* SrAg₅Zn₂ [Immm]: r²SCAN cell volume 322.1 Å³, number of formula units Z 2, volume per atom 20.13 Å³
* Pd₈In₂As [Immm]: r²SCAN cell volume V (22 atoms) 357.5 Å³
* HgAl₄As₄Se [R3m]: r²SCAN unit-cell volume (hexagonal axes) 717.9 Å³, number of formula units Z 3
* ZnGaAl [R-3m]: PET-OMAD-S (machine-learned potential) unit cell volume (hexagonal axes, Z = 6) 316.8 Å³
* Cs3AgTe2 [R-3c]: r²SCAN+rVV10 conventional cell volume (hexagonal axes, Z = 6) 1860 Å³
* SrRhAl [Imma]: r²SCAN volume of the conventional unit cell 243.8 Å³, number of atoms in the cell 12
* CrSnGe [I4mm]: GGA-PBEsol (remark: doubtful: it relaxed to a cell whose proportions differ from the given one's by over 8%) unit cell volume 95.92 Å³, number of formula units Z 2, volume per atom 15.99 Å³
* MgScRhPt [P4/nmm]: SG4 volume of the unit cell 126.5 Å³, number of atoms in the cell 8